Computed values

Q: What does r2SCAN+rVV10 with HSE06 band edges give for an O atom occupying a Te lattice site (OTe) in Bi2Te3 in C2/m (4i, frac. coords. 0.36 0 0.5, growth conditions minimizing the defect's E_form)?
A: The energy of defect formation with the Fermi level at the gap centre is 0.94 eV.

Task: estimate the r2SCAN+rVV10 with HSE06 band edges result for a Sr atom occupying an Ag lattice site (SrAg) in AgCd2AlTe4 in I-42m (at the chemical potential limit most favorable to the defect).
Answer: energy of defect formation with the Fermi level at the gap centre 1.48 eV

Task: estimate the r2SCAN with HSE06 band edges result for B on Se's site in chalcopyrite CuBSe2 in I-42d (in the growth that favours it most) (remark: further charges may be stable).
Answer: energy of defect formation with the Fermi level at the gap centre 1.98 eV

Task: estimate the r2SCAN+rVV10 with HSE06 band edges result for Si on N's site in CdCON2H4Cl2 in P-1 (site 2i at 0.23 0.84 0.42, in equilibrium with the phases into which the crystal would decompose).
Answer: energy of defect formation with the Fermi level at the gap centre 7.65 eV

Q: What does r2SCAN+rVV10 with HSE06 band edges give for the H interstitial (H_i) in BaAg2GeSe4 in I222 (at the chemical potential limit most favorable to the defect)?
A: The energy of defect formation with the Fermi level at the gap centre is 1.40 eV.

Task: estimate the r2SCAN+rVV10 with HSE06 band edges result for a P vacancy (VP) in Sr2ZnSbP in P21/m (at the chemical potential limit most favorable to the defect) (remark: further charges may be stable).
Answer: energy of defect formation with the Fermi level at the gap centre 1.06 eV

Q: What does r2SCAN with HSE06 band edges give for a Pb vacancy (VPb) in Rb2Li14Pb3O14 in Immm (4i, frac. coords. 0 0 0.23, growth conditions minimizing the defect's E_form)?
A: The energy of defect formation with the Fermi level at the gap centre is 5.49 eV.

Task: estimate the r2SCAN with HSE06 band edges result for O on As's site in B6As in R-3m (in the growth that favours it most).
Answer: energy of defect formation with the Fermi level at the gap centre 3.89 eV